With PBEsol+DMFT, we obtain for Ti2SSeTe2 (space group P3m1) a Sommerfeld parameter γ of 8.220 mJ/(mol K²).